formula	space group	theory	result	experiment
Ag2VO2(AsO4)	P-1	hybrid DFT (HSE06)	calculated least direct gap 2.95 eV; calculated band gap with spin-orbit coupling 2.87 eV	-
FeCs2Se2	#72	hybrid DFT (HSE06)	calculated least direct gap 2.63 eV	-
Bi2RhCoTi2	#6	DFT (r2SCAN)	calculated least direct gap 0.84 eV; calculated band gap with spin-orbit coupling 0.72 eV	-
Bi2Te3	R-3c	r2SCAN+rVV10	calculated least direct gap 0.86 eV; calculated band gap with spin-orbit coupling 0.24 eV	Bi2Te3 (R-3m): smallest direct gap = 0.18 eV; Bi2Te3 (phase not stated): band gap = 0.15 eV (approximate value)
BeHg2Te3	#9	r2SCANh	calculated least direct gap 1.20 eV; density 7.27 g/cm³	-
C19H13N	#15	hybrid DFT (HSE06)	calculated least direct gap 2.59 eV; calculated band gap with spin-orbit coupling 2.59 eV	-
ZnSiAsP	#24	hybrid DFT (HSE06)	calculated least direct gap 1.87 eV; calculated band gap with spin-orbit coupling 1.77 eV	-
K2Cr2O7	P-1	hybrid DFT (HSE06)	calculated least direct gap 4.26 eV; calculated band gap with spin-orbit coupling 4.26 eV	-
ordered CdSe0.5S0.5	#122	hybrid DFT (HSE06)	calculated least direct gap 1.75 eV; calculated band gap with spin-orbit coupling 1.67 eV; density 5.14 g/cm³; energy above competing phases 5 meV/atom	-
Na2(HPO3F)2·5H2O	#15	hybrid DFT (HSE06)	calculated least direct gap 7.33 eV; calculated band gap with spin-orbit coupling 7.33 eV	-
Tl2Mg(CO3)2	R-3	hybrid DFT (HSE06)	calculated least direct gap 4.52 eV; calculated band gap with spin-orbit coupling 3.46 eV; calculated least direct gap with spin-orbit coupling 4.40 eV	-
Ga5CuO8	#216	hybrid DFT (HSE06)	calculated least direct gap 0.39 eV; calculated band gap with spin-orbit coupling 0.28 eV; calculated least direct gap with spin-orbit coupling 0.30 eV	-
KSnVO5	C2/c	DFT (r2SCAN)	calculated least direct gap 2.69 eV; calculated band gap with spin-orbit coupling 2.69 eV	-
Mn3Cr2V(PO4)6	P1	hybrid DFT (HSE06)	calculated least direct gap 1.44 eV	-
Cr3Na3GeO8	#166	r2SCAN+U	calculated least direct gap 3.39 eV	-
BaOHI	#186	HSE06+D3	calculated least direct gap 5.10 eV; density 4.64 g/cm³; energy above competing phases 43 meV/atom	-
MoCsF6	#71	hybrid DFT (HSE06)	calculated least direct gap 2.25 eV	-
PdHgF4	#14	hybrid DFT (HSE06)	calculated least direct gap 2.51 eV	-
SnMgLi2Cl6	#146	hybrid DFT (HSE06)	calculated least direct gap 4.50 eV; calculated band gap with spin-orbit coupling 4.41 eV; calculated least direct gap with spin-orbit coupling 4.44 eV	-
C8H11N5	#2	r2SCAN+rVV10	calculated least direct gap 3.40 eV	-
zircon-type LuPO4	-	HSEsol	calculated least direct gap 8.07 eV	band gap = 8.27 eV (approximate value)
BaV2SiO8	C2/m	hybrid DFT (HSE06)	calculated least direct gap 4.61 eV; calculated band gap with spin-orbit coupling 4.58 eV	-
NaClF4	#140	hybrid DFT (HSE06)	calculated least direct gap 5.28 eV	-
Gd2GeCl2	P-3m1	hybrid DFT (HSE06)	calculated least direct gap 0.45 eV	-
Bi2CeRb3Te6	#12	hybrid DFT (HSE06)	calculated least direct gap 2.41 eV	-
Ca2ZrSnO6	R3	hybrid DFT (HSE06)	calculated least direct gap 6.01 eV; calculated band gap with spin-orbit coupling 5.99 eV; calculated least direct gap with spin-orbit coupling 6.02 eV	-
CdBr3Cl2	#2	hybrid DFT (HSE06)	calculated least direct gap 2.67 eV; calculated band gap with spin-orbit coupling 2.56 eV	-
AlIn2LaSe6	#15	hybrid DFT (HSE06)	calculated least direct gap 2.20 eV; calculated band gap with spin-orbit coupling 2.10 eV	-
Zn2SiF8	#12	hybrid DFT (HSE06)	calculated least direct gap 7.85 eV; calculated band gap with spin-orbit coupling 7.23 eV	-
Cr4GaCoS8	#216	DFT (r2SCAN)	calculated least direct gap 0.48 eV	-
PS3F	#7	hybrid DFT (HSE06)	calculated least direct gap 3.23 eV; calculated band gap with spin-orbit coupling 3.14 eV	-
C9H6N2O2S	#2	hybrid DFT (HSE06)	calculated least direct gap 2.97 eV; calculated band gap with spin-orbit coupling 2.97 eV	-